Computed values

Q: What does r2SCAN give for AuPd₂SrGe (space group P4/nmm)?
A: The interband ε_2 at 0.5 eV is 44, the interband ε_2 at 0.75 eV is 32, the interband ε_2 at 1 eV is 27, the interband ε_2 at 1.25 eV is 23, the interband ε_2 at 1.5 eV is 23 and the interband ε_2 at 2 eV is 18.

Task: estimate the r2SCAN result for ZrNiGa (space group P-62m).
Answer: interband ε_2 at 0.5 eV 10, interband ε_2 at 0.75 eV 29, interband ε_2 at 1 eV 25, interband ε_2 at 1.25 eV 28, interband ε_2 at 1.5 eV 25 and interband ε_2 at 2 eV 33

Q: What does r2SCAN give for Al₄Ag₄Sc₃ (space group Immm)?
A: The interband ε_2 at 0.5 eV is 47, the interband ε_2 at 0.75 eV is 46, the interband ε_2 at 1 eV is 46, the interband ε_2 at 1.25 eV is 28, the interband ε_2 at 1.5 eV is 18 and the interband ε_2 at 2 eV is 12.

Task: estimate the r2SCAN result for Be₃LaP₃ (space group Pnma).
Answer: interband ε_2 at 0.5 eV 2.7, interband ε_2 at 0.75 eV 2.6, interband ε_2 at 1 eV 2.1, interband ε_2 at 1.25 eV 1.9, interband ε_2 at 1.5 eV 3.1 and interband ε_2 at 2 eV 3.5

Task: estimate the r2SCAN result for Pt₂Pd₅La₄ (space group P2/m).
Answer: interband ε_2 at 0.5 eV 49, interband ε_2 at 0.75 eV 25, interband ε_2 at 1 eV 22, interband ε_2 at 1.25 eV 21, interband ε_2 at 1.5 eV 15 and interband ε_2 at 2 eV 14

Task: estimate the r2SCAN result for MgCu4Sb2 (space group P42/mnm).
Answer: interband ε_2 at 0.5 eV 32, interband ε_2 at 0.75 eV 19, interband ε_2 at 1 eV 18, interband ε_2 at 1.25 eV 21, interband ε_2 at 1.5 eV 33 and interband ε_2 at 2 eV 27

Task: estimate the r2SCAN result for Mo₅NbTa₂ (space group I4/mmm).
Answer: interband ε_2 at 3 eV 21 and interband ε_2 at 5 eV 19

Q: What does r2SCAN give for Ga₈Cu₄Ca (space group I4/mmm)?
A: The interband ε_2 at 3 eV is 16 and the interband ε_2 at 5 eV is 5.9.

Q: What does r2SCAN give for Hf3Rh4 (space group R-3)?
A: The interband ε_2 at 3 eV is 16 and the interband ε_2 at 5 eV is 14.

Task: estimate the r2SCAN result for ZnRh₂Ta (space group I4/mmm).
Answer: interband ε_2 at 0.5 eV 18, interband ε_2 at 0.75 eV 22, interband ε_2 at 1 eV 30, interband ε_2 at 1.25 eV 24, interband ε_2 at 1.5 eV 18 and interband ε_2 at 2 eV 16

Q: What does r2SCAN give for Ca3Ru2Ge4 (space group C2/m)?
A: The interband ε_2 at 3 eV is 10 and the interband ε_2 at 5 eV is 6.9.

Q: What does r2SCAN give for AuSc₃ (space group Immm)?
A: The interband ε_2 at 3 eV is 8.7 and the interband ε_2 at 5 eV is 4.4.

Q: What does r2SCAN give for SrAg3Au2 (space group P6/mmm)?
A: The interband ε_2 at 0.5 eV is 16, the interband ε_2 at 0.75 eV is 10, the interband ε_2 at 1 eV is 9.2, the interband ε_2 at 1.25 eV is 8.9, the interband ε_2 at 1.5 eV is 9.9 and the interband ε_2 at 2 eV is 11.

Task: estimate the r2SCAN result for CuYGe (space group P6₃/mmc).
Answer: interband ε_2 at 0.5 eV 7.1, interband ε_2 at 0.75 eV 5.8, interband ε_2 at 1 eV 43, interband ε_2 at 1.25 eV 43, interband ε_2 at 1.5 eV 23 and interband ε_2 at 2 eV 16

Q: What does r2SCAN give for ZrYSi₂ (space group Pmc2₁)?
A: The interband ε_2 at 0.5 eV is 47, the interband ε_2 at 0.75 eV is 29, the interband ε_2 at 1 eV is 25, the interband ε_2 at 1.25 eV is 22, the interband ε_2 at 1.5 eV is 18 and the interband ε_2 at 2 eV is 15.

Q: What does r2SCAN give for ZnIrY (space group Pnma)?
A: The interband ε_2 at 3 eV is 18 and the interband ε_2 at 5 eV is 5.6.